First-principles data

r2SCAN+rVV10 predicts that La2Cu2In (P4/mbm) has a unit cell volume (10 atoms) of 238.6 Å³.